Simulation summary

rhombohedral lutetium indium selenide LuInSe2 (R3m, #160) by PET-OMAD-S (machine-learned potential) -> volume of the conventional unit cell (hexagonal axes, 12 atoms) 313.3 Å³
tetragonal In2AlP2As (I-4m2, #119) by vdW-DF-C09 -> volume of the conventional unit cell (Z = 2) 298.9 Å³
monoclinic zinc nickel telluride ZnNi2Te3 (P21/m, #11) by r2SCAN+rVV10 -> volume of the conventional unit cell (Z = 2) 259.3 Å³
tetragonal potassium metaborate (I-42d, #122) by SCAN+rVV10 -> volume of the conventional unit cell (16 atoms) 158.8 Å³
SrNiSn2 (Cmcm) by DFT-r2SCAN -> volume of the conventional unit cell 389.6 Å³, number of formula units Z 4
trigonal VTaCS2 (P3m1, #156) by HSE06+D3(BJ) -> volume of the conventional unit cell 68.89 Å³, number of formula units Z 1, volume per atom 13.78 Å³
orthorhombic strontium calcium rhenium oxide SrCaRe2O6 (Pmc21, #26) by DFT-HSE06 -> volume of the conventional unit cell 241.8 Å³, number of formula units Z 2, volume per atom 12.09 Å³
LaBi2O4Cl (P4/mmm) by DFT-r2SCAN -> volume of the conventional unit cell 143.1 Å³, number of atoms in the cell 8
monoclinic lanthanum molybdenum nitride LaMoN3 (P21/m, #11) by PET-OMAD-S (machine-learned potential) -> volume of the conventional unit cell 168.8 Å³, number of formula units Z 2, volume per atom 16.88 Å³
Sr6TiO8 (Fm-3m) by DFT-r2SCAN -> volume of the conventional unit cell 1007 Å³, number of atoms in the cell 60, volume per atom 16.79 Å³
trigonal aluminum gallium phosphide Al2GaP3 (P3m1, #156) by GFN1-xTB (tight binding) -> volume of the conventional unit cell 130.6 Å³, number of atoms in the cell 6
orthorhombic ScBN2 (Pmma, #51) by rev-vdW-DF2 -> volume of the conventional unit cell 79.96 Å³, number of atoms in the cell 8
orthorhombic CuAlTeS (I212121, #24) by DFT-r2SCAN -> volume of the conventional unit cell 361.6 Å³, number of atoms in the cell 16
tetragonal intermetallic TiTaAl2 (I4/mmm, #139) by DFT-PBEsol -> volume of the conventional unit cell 127.8 Å³, number of atoms in the cell 8
Fe6Cd4SbO12 (Fmm2) by PBE+U -> volume of the conventional unit cell 1662 Å³, number of formula units Z 4
monoclinic indium gallium aluminum arsenide In2Ga3AlAs6 (Cm, #8) by DFT-PBE -> volume of the conventional unit cell (Z = 2) 620.1 Å³
monoclinic lithium thulium oxide (P21/c, #14) by DFT-r2SCAN -> volume of the conventional unit cell 194.2 Å³, number of formula units Z 4, volume per atom 12.14 Å³
zinc-blende magnesium selenide (F-43m, #216) by DFT-PBEsol -> volume of the conventional unit cell (8 atoms) 209.2 Å³
monoclinic palladium tin selenide PdSnSe4 (C2/m, #12) by rev-vdW-DF2 -> volume of the conventional unit cell (12 atoms) 287.5 Å³
RbSc2F7 (Cmmm) by r2SCAN+rVV10 -> volume of the conventional unit cell 282.4 Å³, number of formula units Z 2
triclinic thallium silver hafnium chloride TlAg2HfCl8 (P-1, #2) by r2SCAN+rVV10 -> volume of the conventional unit cell (Z = 1) 310.8 Å³
Pb2HfTiO6 (Pc) by DFT-r2SCAN -> volume of the conventional unit cell 271.8 Å³, number of formula units Z 2
CsCl-type CuY by AM05 -> volume of the conventional unit cell (Z = 1) 40.47 Å³
tetragonal LaLuCu2O2Te2 (P4mm, #99) by DFT-PBEsol -> volume of the conventional unit cell 148.4 Å³, number of atoms in the cell 8, volume per atom 18.55 Å³